{"formula": "CuReO4", "sg": "Cmcm", "xc": "r2SCAN+U", "conventional cell volume (Z = 4) [Å³]": 336.0}
{"formula": "CsK2OsO4", "sg": "#119", "xc": "MACE-MPA-0 (machine-learned potential)", "conventional cell volume [Å³]": 331.5, "number of formula units Z": 2}
{"formula": "MoW3", "sg": "#10", "xc": "EAM (force field)", "conventional cell volume (4 atoms) [Å³]": 63.49}
{"formula": "Be2Zn3S3Se2", "sg": "R3m", "xc": "r2SCAN", "conventional cell volume (hexagonal axes, Z = 3) [Å³]": 560.2, "volume per atom [Å³]": 18.67}